DFT results

Within r²SCAN+rVV10 with HSE06 band edges, Fd-3m ZnAl2O4(110) contacted by Fm-3m Pd(100) (remark: this method failed a lab check: a barrier's change between two metals on one substrate) is found to have an Ec − EF at the interface of 2.77 eV and an EF − Ev at the interface of 3.27 eV.

Neutral V_O in PbCuAsO4 in P-1 was studied in r²SCAN, where its vacancy-induced change in total magnetic moment equals 0.00 μB.

Cd5Cu in P4/mmm was studied in PBEsol, where its mass density equals 9.046 g/cm³, its mean nearest-neighbor separation equals 2.905 Å, its unit-cell parameter a equals 3.073 Å, its lattice constant c equals 12.16 Å and its average distance from the Cd site to its 12 nearest neighbors equals 3.041 Å.

Within r²SCAN, BaSrCu2Se2F2 in P4mm (remark: signs depend on the cell's orientation) is found to have a piezoelectric constant d15 of -4.5 pC/N, a piezoelectric constant d31 of -1.6 pC/N and a piezoelectric constant d33 of 1.7 pC/N.